Calculated properties

Crystal  Space group  System  Method  Result
MgCoRu₂C  P4/mmm, no. 123  -  r²SCAN  electron occupation of the 3d subshell per cobalt atom 7.6; Co 3d-band center vs. E_F (occupied states) -2.37 eV; electron occupation of the 4d subshell per ruthenium atom 7.3; Ru 4d-band center vs. E_F (occupied states) -2.28 eV; electron occupation of the 2p subshell per carbon atom 3.3; C 2p-band center vs. E_F (occupied states) -5.51 eV
VCrNi₈  P4/m, no. 83  under biaxial strain of +2.4% in the (001) plane  SevenNet-0 (machine-learned potential)  V/N 11.0 Å^3/atom
Au (100) (Fm3̄m) on top of ZnGa₂Se₄ (001) (I4̄)  -  -  r²SCAN+rVV10  shortest interatomic distance across the interface 2.54 Å; interfacial dipole energy -0.578 eV
Zr₃Os₄Al  R3̄m, no. 166  -  r²SCAN  density 13.30 g/cm^3; cohesive energy 7.21 eV/atom; total density of states (TDOS) at E_F 0.41 per eV per atom
KSb₂O₄H₂Te₂  R3̄, no. 148  -  r²SCAN  electron occupation of the 5p subshell per tellurium atom 4.2; mean energy of the filled tellurium 5p states measured from the valence band edge -2.43 eV
Sr₂PtAu₃Zn₄  P4̄m2, no. 115  -  r²SCAN  hyperbolic bandwidth 0.00 eV; mean imaginary dielectric constant ε₂ due to interband transitions at wavelengths of 800 to 2500 nm 40
Y₂Mg₃C₃  P2₁/m, no. 11  without spin polarization  r²SCAN  heat of formation -0.18 eV/atom
V₃B₄  Immm, no. 71  -  r²SCAN  mean imaginary dielectric constant ε₂ due to interband transitions at wavelengths of 800 to 2500 nm 29